r²SCAN+rVV10 predicts that PuH2I3 in P-1 has a cohesive energy of 3.02 eV/atom, a density of 4.96 g/cm³ and a formation energy with spin-orbit coupling of -0.874 eV/atom. r²SCAN+rVV10 gives monoclinic Ba₆RhO₂ in C2/m a cohesive energy of 4.02 eV/atom and a density of 4.11 g/cm³. r²SCAN+rVV10 predicts that triclinic NaBr₇ in P-1 has a cohesive energy of 1.86 eV/atom and a density of 3.82 g/cm³. r²SCAN gives Na2UTiS4 in P2/m a cohesive energy of 4.68 eV/atom, a density of 4.52 g/cm³ and a formation energy with spin-orbit coupling of -1.664 eV/atom.